Calculated properties

monolayer Sb2Te3 contacted by TaN(100)
functional: r²SCAN+rVV10
remark: the sheet didn't stay whole
contact work function: 3.09 eV